Computed values

* c-In$_2$O$_3$, negative charge carriers (e⁻): r²SCAN + spin-orbit coupling maximum power factor per unit relaxation time (PF/τ) at 300 K 1.8 ×10¹⁰ W/(m K² s), maximum power factor per unit relaxation time (PF/τ) at 600 K 5.1 ×10¹⁰ W/(m K² s), maximum power factor per unit relaxation time (PF/τ) at 900 K 9.2 ×10¹⁰ W/(m K² s)
* H-LaBO$_3$: r2SCAN phononic thermal conductivity κ$_{ph}$ parallel to the crystallographic a axis at 300 K from the BTE at the r2SCAN level 2.95 W/(m K), κ$_{lat}$,b (300 K, BTE, r2SCAN) 2.53 W/(m K), lattice contribution to the c-axis thermal conductivity at 300 K from Boltzmann transport theory at the r2SCAN level 1.76 W/(m K), MFP below which phonons contribute 50% of κ$_{lat}$ at 300 K (r²SCAN, BTE) 9.7 nm, isotopically pure average lattice thermal conductivity at 300 K (r2SCAN, BTE) 2.51 W/(m K), four-phonon scattering fraction for heat-carrying modes at 300 K from the Boltzmann transport equation with r2SCAN 18.4 %
* geikielite (MgTiO$_3$) (space group R-3), iridium substituting for magnesium (IrMg), 1 out of 8: r2SCAN unit cell dimension a 5.064 Å, lattice parameter c 13.90 Å, average distance from the dopant site to its 6 nearest neighbors 2.084 Å, volume change per atom 0.644 %
* La$_2$InGaO$_6$ (space group P2$_1$/c), 600 K: r2SCAN lattice thermal conductivity along the a axis within a single 100 nm grain 2.1 W/(m K), single-grain lattice thermal conductivity κ$_l$ (b axis, 100 nm grain) 1.9 W/(m K), lattice thermal conductivity along the c axis within a single 100 nm grain 2.1 W/(m K)
* HfTiMnNi (space group P4mm), fixed HfTiMnRh cell: PBEsol softest optical mode frequency at q = 0 (negative if unstable) 102.9 cm-1
* ZrSn (space group Pnma): r2SCAN Zr-site V$_{zz}$ -1.38 ×10²¹ V/m², EFG asymmetry (Zr) 0.68, size of the Zr NMR quadrupolar coupling C$_Q$ 5.86 MHz, highest nuclear quadrupole resonance frequency of zirconium 1.64 MHz, Sn-site V$_{zz}$ 8.56 ×10²¹ V/m², EFG asymmetry (Sn) 0.85
* FeMg$_6$Ge$_2$ (space group P-62m), -4.5% (11-20) biaxial strain: r2SCAN (remark: doubtful: the cells may be in different spin or electronic states, so their differences needn't come from the stated change) total energy per atom referenced to zero strain 32.54 meV per atom
* CaYFe2O5 (space group P4/mmm), on the lattice of BaYFe2O5: PBEsol electronic DOS in a window of about ±0.2 eV centered on the Fermi energy 0.397 states/eV per atom, spin polarization ratio near the Fermi energy -35.69 %, highest spin magnetic moment among all atomic sites 2.907 μB
* Cd/amorphous SiO$_2$ stack: r2SCAN (remark: a learned potential made the glass) gate electrode EWF 3.808 eV, separated-electrode WF 3.887 eV, W$_{sep}$ (unrelaxed) 0.148 J m-2
* skippenite (Bi$_2$TeSe$_2$), tellurium interstitial (Te$_{i}$): r²SCAN+rVV10 with HSE06 band edges (remark: further charges may be stable) transition level ε(4+/0) measured from the VBM 0.60 eV, transition level ε(4+/0) measured down from the CBM 0.59 eV
* BaSrGa$_4$O$_8$ (space group P1): MACE-MPA-0 (machine-learned potential) (remark: without LO-TO splitting) highest phonon wavenumber at q = 0 (without LO–TO splitting) 728 cm-1
* VSi2 on BP(110): r²SCAN with HSE06 band edges (remark: this method failed a lab check: a barrier's change between two contacts on one III–V crystal; this method failed a lab check: a barrier's change between two nitrides or other such compounds on Si or Ge) n-type Schottky barrier 1.19 eV, p-type Schottky barrier 0.75 eV
* MgCdSeS (space group P3m1): r²SCAN+rVV10 and r²SCAN average LO phonon energy 37 meV
* As2Te5 (space group C2/m), +1% biaxial strain in the (100) plane: r²SCAN+D3(BJ) volume 31.8 A^3/atom
* Ra$_2$FeNpO$_6$ (space group I4/mmm): r²SCAN+U energy above hull (E$_{hull}$) 0.0 meV per atom, mass density 9.09 g/cm^3, E$_{form}$ (SOC) -2.975 eV/atom
* Tl$_2$HgBr$_4$ (space group C2/m): r²SCAN+rVV10 average QTAIM charge of Tl 0.69 e, average QTAIM charge of Hg 0.75 e, average QTAIM charge of Br -0.53 e
* LuAgPb (space group P-62m), (10-10) surface, outermost layer half a layer of LuAgPb, subsurface Ag: r2SCAN electron work function 3.78 eV
* KCNO (space group Pbcm): HSE06@PBE theoretical VBM–CBM gap 6.24 eV
* CrIrPt (space group I4mm): r2SCAN ΔH$_f$ -0.28 eV/atom
* Sc2MgGa2 (space group P4/mbm), (100) surface, ending in half a plane of Mg over Ga: r2SCAN surface formation energy 1.44 J m-2
* Mg8Ni2Pt (space group C2/m): r2SCAN elastic tensor component C$_{11}$ 61.3 GPa, elastic tensor component C$_{12}$ 34.8 GPa, elastic tensor component C$_{13}$ 47.6 GPa, elastic tensor component C$_{22}$ 107 GPa, elastic tensor component C$_{23}$ 53.0 GPa, elastic tensor component C$_{33}$ 117 GPa
* Mn$_5$Ge$_2$ (space group Ibam), (110) surface, outermost layer Mn, subsurface Ge: r2SCAN scalar surface stress ½ Tr f (positive if tensile) 0.0 N/m
* SrAl$_2$Te$_4$ (space group Cccm): r²SCAN+rVV10 effective hole mass parallel to b 0.44 mₑ, hole effective mass along the a axis 0.83 mₑ, hole effective mass along [001] 0.86 mₑ
* triclinic EuMo$_6$S$_8$: r2SCAN magnetisation μ$_{0M}$ 0.25 T, degree of spin polarisation at the Fermi energy 34 %